According to r2SCAN, MgZrZn (space group P4mm) has a cell volume of 116.8 Å³ and a number of formula units Z of 2.
According to RPBE, wurtzite ZnO has a cell volume (4 atoms) of 51.32 Å³.
According to PBEsol, SrMg2As2 (space group P-3m1) has a cell volume of 123.1 Å³ and a number of atoms in the cell of 5.
At the HSE06 level, Al6As5Se (space group C2/m) shows a cell volume (Z = 2) of 437.5 Å³.
According to PBEsol, In2Ga2P3As (space group P3m1) has a cell volume of 186.7 Å³, a number of atoms in the cell of 8 and a volume per atom of 23.34 Å³.
According to vdW-DF3-opt1, Pd2AuZn3 (space group P4/mmm) has a cell volume (6 atoms) of 86.14 Å³.
At the PBEsol level, NiAs-type PtSn shows a cell volume (Z = 2) of 80.17 Å³.
According to PBE+D3(BJ), Bi7AsTe4 (space group P3m1) has a cell volume of 384.1 Å³ and a number of formula units Z of 1.
At the PET-MAD-S 1.6 (machine-learned potential) level, CaAg4P2 (space group Cmmm) shows a cell volume of 258.9 Å³ and a number of atoms in the cell of 14.
At the r2SCAN+rVV10 level, Mg2ZnTe3 (space group Cc) shows a cell volume of 757.9 Å³ and a number of formula units Z of 4.
At the r2SCAN level, half-Heusler TiPtSn shows a cell volume of 237.0 Å³ and a number of formula units Z of 4.
At the r2SCAN level, Ag2MgSnTe4 (space group I-42m) shows a cell volume (16 atoms) of 538.6 Å³ and a volume per atom of 33.66 Å³.
At the r2SCAN level, GaAl6N4As3 (space group R3m) shows a cell volume (hexagonal axes, 42 atoms) of 637.9 Å³ and a volume per atom of 15.19 Å³.
According to PBE, V2FeB7 (space group R-3m) has a cell volume (hexagonal axes, 60 atoms) of 459.6 Å³.
At the r2SCAN+D3(BJ) level, TaPt (space group P4/nmm) shows a cell volume (Z = 2) of 65.95 Å³.
At the r2SCAN level, Ca3GaAsO3 (space group P63/mmc) shows a cell volume of 322.7 Å³, a number of formula units Z of 2 and a volume per atom of 20.17 Å³.
At the PBEsol level, InAl2GaBAs5 (space group Cm) shows a cell volume of 431.9 Å³ and a number of atoms in the cell of 20.
According to r2SCAN, VMnZn (space group I4mm) has a cell volume (Z = 2) of 74.57 Å³ and a volume per atom of 12.43 Å³.
At the PBE level, Cs2SnF6 (space group P-3m1) shows a cell volume (9 atoms) of 188.0 Å³.
According to r2SCAN, KHTeO3 (space group P-1) has a cell volume (12 atoms) of 200.8 Å³ and a volume per atom of 16.73 Å³.
According to optB86b-vdW, Mg3Cu3Ge (space group R-3m) has a cell volume (hexagonal axes) of 351.1 Å³, a number of formula units Z of 3 and a volume per atom of 16.72 Å³.
At the PET-OMat-S (machine-learned potential) level, NiSi (space group Pmmn) shows a cell volume (Z = 2) of 46.26 Å³ and a volume per atom of 11.57 Å³.
According to PBEsol, MgPdNiIn (space group F-43m) has a cell volume (16 atoms) of 245.6 Å³.
At the SevenNet-0 (machine-learned potential) level, trigonal Te (space group P3121) (remark: doubtful: it relaxed to a cell whose proportions differ from the given one's by over 8%) shows a cell volume (3 atoms) of 98.97 Å³.